Calculated properties

crystal & theory & result \\
\hline
ferroelectric orthorhombic HfO$_{2}$(100)/zinc-blende BN(100) heterojunction, fit 2 & r2SCAN+rVV10 with HSE06 band edges & valence offset (film less substrate) -1.59 eV; conduction offset (film less substrate) -1.34 eV \\
K2NiF4-type dibarium stannate & HSE06+BSE & refractive index at 589 nm with excitons 2.134 \\